Simulation summary

Within LDA, NaTlSe2S [Cm] is found to have a cell volume V (10 atoms) of 251.9 Å³ and a volume per atom of 25.19 Å³.

Within r²SCAN, the Au-Pb compound AuPb4 [Ccce, No. 68] is found to have a cell volume V (Z = 4) of 582.8 Å³.

Within LDA, Ga4AlP5 (gallium aluminum phosphide) [Imm2, No. 44] is found to have a cell volume V of 395.5 Å³, a number of formula units Z of 2 and a volume per atom of 19.77 Å³.

Within r²SCAN+rVV10, AlCuP2Se6 [R3, No. 146] is found to have a cell volume V (hexagonal axes) of 689.7 Å³, a number of formula units Z of 3 and a volume per atom of 22.99 Å³.